Computed values

spinel ZnCr₂Se₄ by SCAN -> volume of the unit cell (56 atoms) 1160 Å³, volume per atom 20.72 Å³
columbium carbide (NbC) (P6₃mc) by PET-OMat-S (machine-learned potential) -> volume of the unit cell 172.3 Å³, number of atoms in the cell 12, volume per atom 14.36 Å³
Cl6 Cs2 Fe1 (Fm3̄m) by r²SCAN+U -> unit cell volume (Z = 4) 1076 Å³
O6 Sn2 Ta1 Ti1 (Pmm2) by DFT-PBEsol -> unit cell volume 127.5 Å³, number of formula units Z 1, volume per atom 12.75 Å³
CsGdTe4 (P4/nbm) by r²SCAN+rVV10 -> unit cell volume (Z = 2) 445.9 Å³
Ca1 Pt1 (P6₃/mmc) by DFT-PBE -> unit-cell volume (Z = 2) 98.76 Å³
Al1 Ga4 Sb6 Sc1 (P3m1) by PET-OMAD-S (machine-learned potential) -> unit cell volume 354.9 Å³, number of atoms in the cell 12
Al1 Fe2 Hf1 (Fm3̄m) by DFT-r2SCAN -> cell volume (16 atoms) 230.1 Å³
PbGe3 (Cmcm) by DFT-PBEsol -> unit cell volume 432.8 Å³, number of atoms in the cell 16
HgF2 (P63mc) by r²SCAN+D4 -> cell volume 84.72 Å³, number of atoms in the cell 6
vacancy-ordered double perovskite rubidium hexabromostannate(IV) by r²SCAN+D3(BJ)-ATM -> volume of the conventional unit cell 1208 Å³, number of formula units Z 4
rubidium lead trichloride (RbPbCl₃) (Pnma) by DFT-PBEsol -> volume of the unit cell 651.6 Å³, number of atoms in the cell 20